Calculated properties

Compound; Space group; Method; Result
Ca₃Cu₁₁; Immm; r²SCAN+rVV10; "cell volume 451.4 Å³; number of atoms in the cell 28"
La₂NiSiO₆; R3̄; DFT (r2SCAN); "cell volume (hexagonal axes) 332.4 Å³; number of atoms in the cell 30; volume per atom 11.08 Å³"
rock-salt aluminum arsenide; -; GFN1-xTB (tight binding); "cell volume 132.5 Å³; number of atoms in the cell 8; volume per atom 16.56 Å³"
Ru₃CuAl₂; P4/mmm; HSEsol+SOC; cell volume (Z = 1) 76.31 Å³
Ti₃Al₃C₅; P6₃/mmc; PET-OMat-S (machine-learned potential); cell volume (22 atoms) 237.0 Å³
bismuth zinc titanate; I4mm; r²SCAN+rVV10; "cell volume 262.2 Å³; number of atoms in the cell 20"
La2CoCrO6; R-3; BEEF-vdW; cell volume (hexagonal axes, Z = 3) 352.4 Å³
TlCu(SeO₄)(OH); P2₁/m; r²SCAN+U; "cell volume 246.8 Å³; number of atoms in the cell 18"
FeCoSb₄; P2/m; DFT (r2SCAN); cell volume (Z = 1) 122.0 Å³
ScSbSe₃; R3m; r²SCAN+D4; "cell volume (hexagonal axes, Z = 3) 384.8 Å³; volume per atom 25.65 Å³"
MnRhPt₆; I4/mmm; DFT (PBEsol); cell volume (16 atoms) 233.8 Å³
Sr2CdGaBi4; I-4m2; DFT (LDA); "cell volume (16 atoms) 453.3 Å³; volume per atom 28.33 Å³"